Crystal & Space group & Method & Result \\
\hline
Zr3N2 & R3m & PBEsol & cell volume V (hexagonal axes) 212.9 Å³; number of formula units Z 3 \\
TiAg & R-3m & PBEsol & unit cell volume (hexagonal axes, Z = 3) 98.82 Å³ \\
Pb3NBi & Pm-3m & PET-OMAD-S (machine-learned potential) & unit-cell volume (5 atoms) 128.1 Å³; volume per atom 25.63 Å³ \\
Hf2NbO6 & P-3m1 & r2SCAN & cell volume 95.61 Å³; number of formula units Z 1 \\
In2GaN3 & Cm & PBEsol & volume of the conventional unit cell (24 atoms) 337.1 Å³ \\
SrLa2AlN & P4/mmm & OFR2 & unit-cell volume 132.3 Å³; number of formula units Z 1 \\
TaFeCo2As2 & Pmc21 & SevenNet-l3i5 (machine-learned potential) & unit cell volume (Z = 2) 159.6 Å³ \\
Mn2Ge & P63/mmc & r2SCAN & unit cell volume (6 atoms) 82.51 Å³ \\
AgInSeS & I212121 & r2SCAN & cell volume 419.4 Å³; number of formula units Z 4; volume per atom 26.21 Å³ \\
Mg4Ag5Cd & P4/mmm & r2SCAN & volume of the unit cell 181.3 Å³; number of formula units Z 1 \\
3R-cuprous aluminate & - & PET-OMat-S (machine-learned potential) & unit cell volume (hexagonal axes) 122.4 Å³; number of formula units Z 3 \\
2H-YCuO2 & P63/mmc & PBEsol+U & volume of the unit cell (Z = 2) 121.8 Å³ \\